Calculated properties

Task: estimate the r²SCAN+rVV10 result for InMgCuTe₃ (space group Cm, #8).
Answer: vibrational free energy F_vib at T = 50 K 23 meV atom⁻¹, vibrational free energy F_vib at T = 100 K 16 meV atom⁻¹, vibrational free energy F_vib at T = 200 K -11 meV atom⁻¹, vibrational free energy F_vib at T = 298 K -49 meV atom⁻¹, vibrational free energy F_vib at T = 600 K -209 meV atom⁻¹ and vibrational free energy F_vib at T = 1000 K -482 meV atom⁻¹